r2SCAN run on Tl3VO4 [I-43m] finished: unit cell volume (Z = 2) = 305.1 Å³